formula & space group & system & method & remark & formation energy [eV] \\
\hline
YCo12B6 & R-3m & neutral Y vacancy, Y-rich & r2SCAN & - & 5.64 \\
NScSnTi & P$\bar{3}$m1 & $\mathrm{Sn_{Ti}}$[0], vs. pure elements, 32 atoms/cell & r2SCAN+SOC & doubtful: it includes the strain energy of another functional's geometry & 5.00 \\